{"compound": "Cs2Al2P2S", "space_group": "C2/m", "method": "HSE12s+SOC", "cell volume per atom [Å3/atom]": 27.9}
{"compound": "C7H5NS5", "space_group": "P-1", "system": "-1.5% strain along [100], no Poisson relaxation", "method": "r²SCAN+D3(BJ)", "computed bandgap energy [eV]": 1.09}
{"compound": "C11H16N6O6", "space_group": "P-1", "method": "r²SCAN+rVV10", "electron effective mass at 6° from the c axis [mₑ]": 7.2, "electron effective mass m* along a direction tilted 6° from the reciprocal axis b* [mₑ]": 13, "effective mass mn* for electrons 12° away from the a axis [mₑ]": 34}
{"compound": "TiPdAs", "space_group": "Pnma", "method": "r²SCAN", "saturation magnetisation μ_0M_s [T]": 0.23, "Fermi-level spin polarization [%]": 50}
{"compound": "Fr2RbBiBr6", "space_group": "P21/c", "method": "r²SCAN+rVV10", "main component Vzz of the EFG tensor at Fr [×10²¹ V/m²]": -6.60, "EFG asymmetry parameter η at the Fr site": 0.65, "main component Vzz of the EFG tensor at Rb [×10²¹ V/m²]": -1.40, "EFG asymmetry parameter η at the Rb site": 0.83, "Rb NQCC (absolute value) [MHz]": 4.52, "highest zero-field quadrupole resonance frequency of the Rb nuclei [MHz]": 2.51}
{"compound": "MgCdSi2P4", "space_group": "I-4", "system": "aluminum substituting for magnesium (Al_Mg)", "method": "HSE", "ε(+/0) − Ev [eV]": 2.07, "donor ionization energy (+/0) [eV]": 0.04}
{"compound": "MgHg2SSe2", "space_group": "Cmc21", "method": "HLE17", "directional harmonic mean hole mass ⟨1/mh*⟩⁻¹ [mₑ]": 0.387}
{"compound": "Sc2CoNiIn4", "space_group": "Amm2", "method": "r²SCAN", "magnetic moment [Bohr magnetons per atom]": 0.00}
{"compound": "LaGaOS2", "space_group": "Pbcm", "system": "electrons", "method": "HSE06 + spin-orbit coupling", "Seebeck coefficient α for a doping density of 1e+18/cm³ at room temperature [μV/K]": -433, "Seebeck coefficient α for a doping density of 1e+19/cm³ at room temperature [μV/K]": -240, "Seebeck coefficient α for a doping density of 1e+20/cm³ at room temperature [μV/K]": -80, "Seebeck coefficient α for a doping density of 1e+21/cm³ at room temperature [μV/K]": -20}
{"compound": "RbI (100)/Mg3P2 (100)", "method": "r²SCAN+rVV10", "ideal work of separation (W_sep) [J m⁻²]": 0.38, "shortest distance across the interface [Å]": 2.69, "interface dipole (ID) [eV]": -0.04}
{"compound": "GdCrCl6", "space_group": "C2", "method": "r²SCAN+U+rVV10", "in-plane hole mass [mₑ]": 6.0, "effective hole mass for density of states calculations [mₑ]": 3.8, "valence band effective density of states Nv at room temperature [cm⁻³]": 1.9e+20, "valence-band separation Ev1 − Ev2 within the VBM spin channel [eV]": 0.12, "energy separation between the spin-up and spin-down valence-band maxima [eV]": 0.23}
{"compound": "TlAcW2O8", "space_group": "C2/c", "method": "HSE", "computed bandgap energy [eV]": 4.92}
{"compound": "Ca9Y3Co4O24", "space_group": "P1", "method": "HSE", "maximum absolute local magnetic moment on Co (atomic-sphere integration) [μ_B]": 1.77, "maximum absolute local magnetic moment on O (atomic-sphere integration) [μ_B]": 0.43}
{"compound": "HfRh3Ga2", "space_group": "P-3m1", "method": "r²SCAN", "unscreened Drude ħω_p [eV]": 3.51, "minimum unscreened plasma energy over polarizations [eV]": 2.72, "energy of the lowest plasmon mode [eV]": 15.78, "solar energy absorption of an opaque layer [%]": 52, "light transmittance τv of a 10 nm layer [%]": 30, "energy width ΔE of the hyperbolic window [eV]": 0.00}
{"compound": "Gd2Mo3O12", "space_group": "C2/c", "method": "r²SCAN", "main component Vzz of the EFG tensor at Gd [×10²¹ V/m²]": -5.53, "EFG asymmetry parameter η at the Gd site": 0.34, "Gd NQCC (absolute value) [MHz]": 170, "highest zero-field quadrupole resonance frequency of the Gd nuclei [MHz]": 86.6}
{"compound": "Pd2PtAg", "space_group": "R-3m", "method": "r²SCAN", "reflectivity for light of wavelength 450 nm [%]": 63, "reflectivity for light of wavelength 550 nm [%]": 64, "reflectivity for light of wavelength 633 nm [%]": 69, "reflectivity for light of wavelength 650 nm [%]": 69}
{"compound": "NaLiTe", "space_group": "Pnma", "method": "vdW-DF-cx", "density [g cm⁻³]": 3.55, "decomposition energy ΔEd (compound minus competing phases) [meV/atom]": -32}
{"compound": "CoIr2", "space_group": "P63/mmc", "method": "LDA", "formation energy [eV atom⁻¹]": 0.02}
{"compound": "Ag2Al2TeS3", "space_group": "C2", "system": "interstitial H, in the growth that favours it most", "method": "r²SCAN with HSE06 band edges", "defect formation energy of the +1 charge state for EF at the valence band edge [eV]": 0.28, "defect formation energy of the 0 charge state for EF at the valence band edge [eV]": 2.26, "defect formation energy of the -1 charge state for EF at the valence band edge [eV]": 3.44}
{"compound": "Cu3SbSe4", "space_group": "P-43m", "method": "r²SCAN", "elastic stiffness constant C11 [GPa]": 84.6, "elastic stiffness constant C12 [GPa]": 56.2, "elastic stiffness constant C44 [GPa]": 28.1}
{"compound": "Ba2Bi2O5 (100)/NaCl (100) junction", "method": "r²SCAN+rVV10 with HSE06 band edges", "valence band offset (Ba2Bi2O5 relative to NaCl) [eV]": 2.17, "conduction band offset (Ba2Bi2O5 relative to NaCl) [eV]": -1.79}
{"compound": "scheelite-type LiBiF4", "method": "r²SCAN", "Bi NQCC (absolute value) [MHz]": 32.0, "highest zero-field quadrupole resonance frequency of the Bi nuclei [MHz]": 5.34, "main component Vzz of the EFG tensor at F [×10²¹ V/m²]": -5.08, "EFG asymmetry parameter η at the F site": 0.61}
{"compound": "Sr8ZnSn2", "space_group": "C2/m", "system": "Mössbauer hyperfine parameters of 119Sn", "method": "r²SCAN", "Sn isomer shift relative to CaSnO3 or SnO2 [mm/s]": 1.88, "EFG asymmetry parameter η at the Sn site": 0.91}
{"compound": "Ho3Cu3Sb4", "space_group": "I-43d", "method": "r²SCAN", "e-ph coupling parameter for 0.1 doped holes per atom using the r²SCAN functional": 0.48, "logarithmic average phonon frequency ω_log at 0.1 holes per atom in r2SCAN [meV]": 9.6, "superconducting Tc from an anisotropic r2SCAN calculation at a hole concentration of 0.1 per atom [K]": 1.1, "r2SCAN superconducting transition temperature at a doping of 0.1 holes per atom [K]": 1.0}
{"compound": "RbKCdBr4", "space_group": "P21/m", "method": "r²SCAN+rVV10", "mean net atomic charge of Rb from Bader analysis [e]": 0.86, "mean net atomic charge of K from Bader analysis [e]": 0.85, "mean net atomic charge of Cd from Bader analysis [e]": 0.98, "mean net atomic charge of Br from Bader analysis [e]": -0.67}
{"compound": "MgRhPt6", "space_group": "P4/mmm", "method": "r²SCAN", "mean ε2 over 800–2500 nm (interband only, no Drude term)": 62}
{"compound": "W2N", "space_group": "P63/mmc", "method": "r²SCAN", "CIELAB lightness": 74, "a* value": 1, "yellowness (b*)": 5, "C* value in CIELAB color space": 5}
{"compound": "NH4NiPO4·6H2O", "space_group": "Pmn21", "method": "r²SCAN+U+rVV10", "magnetic moment [Bohr magnetons per atom]": 0.07}
{"compound": "Cs3AcNp2O9", "space_group": "P-3m1", "method": "r²SCAN+U", "main component Vzz of the EFG tensor at Ac [×10²¹ V/m²]": -8.42, "EFG asymmetry parameter η at the Ac site": 0.00}
{"compound": "CsCdP", "space_group": "P-6m2", "method": "GGA-PBEsol", "lowest zone-centre optic mode frequency (negative when imaginary) [cm⁻¹]": 60.14}
{"compound": "AgCuF6", "space_group": "P312", "method": "r²SCAN", "elastic stiffness constant C11 [GPa]": 104, "elastic stiffness constant C12 [GPa]": 46.5, "elastic stiffness constant C13 [GPa]": 63.0, "elastic stiffness constant C33 [GPa]": 134, "elastic stiffness constant C44 [GPa]": 60.7, "elastic stiffness constant C15 [GPa]": 11.8}
{"compound": "1L-SnSe/Cu (110)", "method": "r²SCAN+rVV10 with HSE06 band edges", "remark": "the sheet didn't stay whole; this method failed a lab check: a barrier's change between two contacts, against spectra", "n-SBH [eV]": 0.523, "p-SBH [eV]": 1.02}